Computed values

compound & space group & method & result \\
\hline
Hf$_4$AgC$_2$S & P-6m2, No. 187 & BEEF-vdW & volume of the conventional unit cell 128.2 Å³; number of formula units Z 1; volume per atom 16.03 Å³ \\
TaMo2S6 & P63/mcm & DFT (r2SCAN) & unit cell volume (18 atoms) 345.8 Å³ \\